PBE run on Pb5Ge3Si2 in Cm finished: unit-cell volume (20 atoms) = 642.8 Å³